Calculated properties

Crystal & Space group & Case & Functional & Remark & Result \\
\hline
Ta2SiC & P63/mmc & - & SevenNet-0 (machine-learned potential) & - & elastic stiffness c44 118.9 GPa; Voigt-Reuss-Hill Poisson ratio ν_VRH 0.348; v_L (polycrystal) 5.299 km/s; isotropic aggregate V_S 2.558 km/s; Debye temperature from elastic constants 354.7 K \\
Ti2Co5Ag3 & P3m1 & - & PET-OMat-S (machine-learned potential) & - & elastic stiffness c44 35.04 GPa; Voigt-Reuss-Hill Poisson ratio ν_VRH 0.368 \\
Na2ZrF6 & P-62m & - & PET-MAD-S 1.6 (machine-learned potential) & - & elastic stiffness c44 28.21 GPa; Voigt-Reuss-Hill Poisson ratio ν_VRH 0.299; v_L (polycrystal) 5.218 km/s; isotropic aggregate V_S 2.794 km/s; Debye temperature from elastic constants 415.9 K \\
LaIrCuZn & R3m & - & MACE-MPA-0 (machine-learned potential) & - & elastic stiffness c44 21.52 GPa; Voigt-Reuss-Hill Poisson ratio ν_VRH 0.333; v_L (polycrystal) 3.453 km/s; isotropic aggregate V_S 1.730 km/s; Debye temperature from elastic constants 211.9 K \\
Ti2NiF9 & P-3m1 & - & PBEsol & - & elastic stiffness c44 10.98 GPa; highest spin moment of any atom 1.455 μB; Voigt-Reuss-Hill Poisson ratio ν_VRH 0.411; v_L (polycrystal) 5.939 km/s; isotropic aggregate V_S 2.307 km/s; Debye temperature from elastic constants 319.1 K \\
MgZn7S4Se4 & P3m1 & - & PET-OMat-S (machine-learned potential) & - & elastic stiffness c44 22.31 GPa; Voigt-Reuss-Hill Poisson ratio ν_VRH 0.305 \\
ScHBrI & P63mc & - & PET-MAD-S 1.6+D3(BJ) (machine-learned potential) & - & elastic stiffness c44 9.16 GPa; Voigt-Reuss-Hill Poisson ratio ν_VRH 0.235 \\
ScAgS2 & P3m1 & - & SevenNet-0 (machine-learned potential) & - & elastic stiffness c44 11.19 GPa; Voigt-Reuss-Hill Poisson ratio ν_VRH 0.378; v_L (polycrystal) 4.436 km/s; isotropic aggregate V_S 1.963 km/s; Debye temperature from elastic constants 238.7 K \\
Au8Cu & I4/mmm & - & EAM (force field) & - & elastic stiffness c44 31.02 GPa; Voigt-Reuss-Hill Poisson ratio ν_VRH 0.454; v_L (polycrystal) 3.263 km/s; isotropic aggregate V_S 0.944 km/s; Debye temperature from elastic constants 126.8 K \\
CaSr3Pd & I4mm & lattice fixed to that of BaSr3Pd & PET-MAD-S 1.6 (machine-learned potential) & - & elastic stiffness c44 8.21 GPa; Voigt-Reuss-Hill Poisson ratio ν_VRH 0.279; v_L (polycrystal) 3.179 km/s; isotropic aggregate V_S 1.761 km/s; Debye temperature from elastic constants 161.8 K \\
BaPtTe & I4_1md & - & HSE06 & - & elastic stiffness c44 21.02 GPa; Voigt-Reuss-Hill Poisson ratio ν_VRH 0.317; v_L (polycrystal) 3.385 km/s; isotropic aggregate V_S 1.752 km/s; Debye temperature from elastic constants 190.2 K \\
SrIn3 & R-3m & - & PET-OMat-S (machine-learned potential) & doubtful: it relaxed to a cell whose proportions differ from the given one's by over 8% & elastic stiffness c44 12.96 GPa; Voigt-Reuss-Hill Poisson ratio ν_VRH 0.362; v_L (polycrystal) 2.594 km/s; isotropic aggregate V_S 1.206 km/s; Debye temperature from elastic constants 128.7 K \\
Sc3GaO & P6_3/mmc & - & PBEsol & - & elastic stiffness c44 53.24 GPa; Voigt-Reuss-Hill Poisson ratio ν_VRH 0.226; v_L (polycrystal) 6.378 km/s; isotropic aggregate V_S 3.793 km/s; Debye temperature from elastic constants 494.6 K \\
Pb2CdSnS4 & R3m & - & PET-OMat-S (machine-learned potential) & - & elastic stiffness c44 21.75 GPa; Voigt-Reuss-Hill Poisson ratio ν_VRH 0.362; v_L (polycrystal) 3.491 km/s; isotropic aggregate V_S 1.626 km/s; Debye temperature from elastic constants 186.6 K \\
V7Ir & I4/mmm & - & MACE-MPA-0 (machine-learned potential) & - & elastic stiffness c44 57.89 GPa; Voigt-Reuss-Hill Poisson ratio ν_VRH 0.355; v_L (polycrystal) 5.969 km/s; isotropic aggregate V_S 2.829 km/s; Debye temperature from elastic constants 398.1 K \\
Ge2Sn3S7Se3 & P3m1 & - & rVV10 & - & elastic stiffness c44 8.46 GPa; Voigt-Reuss-Hill Poisson ratio ν_VRH 0.294 \\
VGeP & P4/nmm & - & PET-MAD-S 1.6 (machine-learned potential) & - & elastic stiffness c44 90.93 GPa; Voigt-Reuss-Hill Poisson ratio ν_VRH 0.223; v_L (polycrystal) 6.993 km/s; isotropic aggregate V_S 4.174 km/s; Debye temperature from elastic constants 566.8 K \\
GaInS2 & R-3m & - & PBEsol & - & elastic stiffness c44 16.71 GPa; Voigt-Reuss-Hill Poisson ratio ν_VRH 0.351; v_L (polycrystal) 4.117 km/s; isotropic aggregate V_S 1.974 km/s; Debye temperature from elastic constants 242.6 K \\
Ta3MnFe2 & P4/mmm & - & PET-OMat-S (machine-learned potential) & - & elastic stiffness c44 70.16 GPa; Voigt-Reuss-Hill Poisson ratio ν_VRH 0.343; v_L (polycrystal) 4.792 km/s; isotropic aggregate V_S 2.344 km/s; Debye temperature from elastic constants 322.5 K \\
BeCdSn2As4 & I-42m & - & MACE-MPA-0 (machine-learned potential) & - & elastic stiffness c44 30.86 GPa; Voigt-Reuss-Hill Poisson ratio ν_VRH 0.331; v_L (polycrystal) 4.054 km/s; isotropic aggregate V_S 2.037 km/s; Debye temperature from elastic constants 230.3 K \\
InScZnO4 & R3m & - & SevenNet-0 (machine-learned potential) & - & elastic stiffness c44 46.57 GPa; Voigt-Reuss-Hill Poisson ratio ν_VRH 0.351; v_L (polycrystal) 6.340 km/s; isotropic aggregate V_S 3.036 km/s; Debye temperature from elastic constants 431.5 K \\
Ag2YGaSe4 & I-4 & - & PET-MAD-S 1.6 (machine-learned potential) & - & elastic stiffness c44 10.61 GPa; Voigt-Reuss-Hill Poisson ratio ν_VRH 0.417; v_L (polycrystal) 3.445 km/s; isotropic aggregate V_S 1.301 km/s; Debye temperature from elastic constants 145.5 K \\
In3PAs2 & I-4m2 & - & PBEsol & - & elastic stiffness c44 37.51 GPa; Voigt-Reuss-Hill Poisson ratio ν_VRH 0.294; Vickers hardness H_V from an empirical formula 4.247 GPa; v_L (polycrystal) 4.253 km/s; isotropic aggregate V_S 2.297 km/s; Debye temperature from elastic constants 253.6 K \\
Hf2N2O & I4/mmm & - & PET-OMAD-S (machine-learned potential) & - & elastic stiffness c44 20.19 GPa; Voigt-Reuss-Hill Poisson ratio ν_VRH 0.386; v_L (polycrystal) 5.313 km/s; isotropic aggregate V_S 2.292 km/s; Debye temperature from elastic constants 299.8 K \\